When CsNaCdS2 (space group I-4m2, no. 119) is calculated with PET-OMat-S (machine-learned potential), the lowest Γ-point phonon frequency excluding acoustic modes (imaginary reported as negative) is 30.23 cm-1, the directionally averaged lattice thermal conductivity κL at room temperature is 0.761 W/(m·K), the in-plane (⊥ c) lattice thermal conductivity at room temperature is 0.989 W/(m·K), the c-axis lattice thermal conductivity at room temperature is 0.306 W/(m·K) and the isotropic average of the lattice thermal conductivity tensor at room temperature in the absence of isotopic disorder is 0.764 W/(m·K).
We ran MACE-MPA-0 (machine-learned potential) on K2AcLaSe4 (space group P2/m) and found that its lowest Γ-point phonon frequency excluding acoustic modes (imaginary reported as negative) is 51.48 cm-1.
We ran r2SCAN+rVV10 on RbCdGeAs2 (space group P-1, no. 2) and found that its CBM effective mass is 0.46 mₑ.
We ran r²SCAN on La2ScAlO6 (space group P21/c, no. 14) and found that its K0 is 178 GPa.